DFT results

Compound; Space group; Case; Theory; Remark; Result; observed
Ba3Al2P4; Pnma; electrons; HSE06+SOC; -; "Seebeck coefficient (1e+18 cm⁻³ doping, 900 K) -724 uV/K; Seebeck coefficient (1e+19 cm⁻³ doping, 900 K) -526 uV/K; Seebeck coefficient (1e+20 cm⁻³ doping, 900 K) -330 uV/K; Seebeck coefficient (1e+21 cm⁻³ doping, 900 K) -142 uV/K"; -
NaBa2WO4N; P4mm; -; r²SCAN; -; "volumetric mass density 6.58 g cm⁻³; energy above the convex hull of competing phases 40 meV atom⁻¹; cohesive energy 5.57 eV per atom"; -
ScZn2Al; Cmcm; -; r²SCAN; -; "reflectance at a wavelength of 450 nm 58 %; reflectance at a wavelength of 550 nm 59 %; reflectance at a wavelength of 633 nm 60 %; reflectance at a wavelength of 650 nm 61 %"; -
YO(OH); P21/m; holes; r²SCAN+SOC; -; "highest power factor normalised by the relaxation time at 300 K 8.8 ×10¹⁰ W/(m K² s); highest power factor normalised by the relaxation time at 600 K 20 ×10¹⁰ W/(m K² s); highest power factor normalised by the relaxation time at 900 K 37 ×10¹⁰ W/(m K² s)"; -
RuB2-type OsB2; -; -; PET-MAD, Reuss's bound at 300 K, on a structure that the potential relaxed and DFT didn't; -; bulk modulus B0 265 GPa; bulk modulus = 365 GPa
Cu2TiSe3; C2/m; substitutional Br on the Se site, 4i, frac. coords. 0.09 0 0.84, growth conditions minimizing the defect's E_form; r²SCAN with HSE06 band edges; further charges may be stable; "ΔEf(q = +1) with the Fermi energy at the VBM 0.19 eV; ΔEf(q = 0) with the Fermi energy at the VBM 0.93 eV"; -
BaLa2Cr2TiO9; Cmmm; -; r²SCAN+U; -; V/N 12.0 Å³/atom; -
RbHIBr; Pm; -; r²SCAN+rVV10; -; "⟨q_Bader⟩(Rb) 0.85 e; ⟨q_Bader⟩(H) 0.20 e; ⟨q_Bader⟩(I) -0.56 e; ⟨q_Bader⟩(Br) -0.49 e"; -
ScNbSn; P4/nmm; -; r²SCAN; -; "absolute value of the spin moment μS at the Sc site (SOC included) 0.24 μB; net spin moment with SOC 0.56 μB per formula unit"; -
TiW2Mn; F-43m; -; r²SCAN; -; "average QTAIM atomic volume of Ti 9.6 Å3; average QTAIM atomic volume of W 18.6 Å3; average QTAIM atomic volume of Mn 12.9 Å3"; -
monolayer tungsten sulfoselenide stacked on monolayer antimony telluride; -; -; r²SCAN+rVV10; -; "Eb 15.75 meV Å⁻²; interlayer distance 3.514 Å; interfacial dipole step ΔV 0.052 eV"; -
La5BiSe4; Immm; -; r²SCAN+rVV10; -; bulk modulus B0 70 GPa; -